First-principles data

When Rh [Fm3̄m] is calculated with DFT-PBE, the cell volume (4 atoms) is 56.62 Å³.
When La₃Al₂Ga₂ [Immm] is calculated with BLYP, the cell volume is 402.7 Å³ and the number of atoms in the cell is 14.
When WTiRu₆ [P6̄m2] is calculated with HSEsol, the cell volume (Z = 1) is 108.4 Å³ and the volume per atom is 13.54 Å³.
We ran DFT-PBEsol on PtAgCuAl [P4₂/mmc] and found that its cell volume (8 atoms) is 113.4 Å³.
When ZnHgTe2 [P-4m2] is calculated with DFT-PBE, the cell volume (4 atoms) is 132.2 Å³ and the volume per atom is 33.05 Å³.
We ran DFT-PBE on Bi₂O₂Se [I4/mmm] and found that its cell volume is 191.2 Å³ and its number of atoms in the cell is 10.
We ran DFT-r2SCAN on Ti₄C₃N [Pm3̄m] and found that its cell volume is 79.60 Å³, its number of formula units Z is 1 and its volume per atom is 9.950 Å³.
We ran DFT (LDA) on TaNbMo₄ [P3̄m1] and found that its cell volume (6 atoms) is 94.40 Å³.
We ran MACE-MPA-0 (machine-learned potential) on GeNbAsO₆ [P312] and found that its cell volume (9 atoms) is 117.4 Å³.
When Pb₃SnSeSTe₂ [Cm] is calculated with DFT-PBEsol, the cell volume is 472.9 Å³ and the number of atoms in the cell is 16.
We ran SevenNet-l3i5 (machine-learned potential) on Pd₂Au₃Ag [C2/m] and found that its cell volume is 206.3 Å³ and its number of formula units Z is 2.
We ran r2SCAN+rVV10 on FrOsCl₆ [C2/c] and found that its cell volume is 901.8 Å³ and its number of atoms in the cell is 32.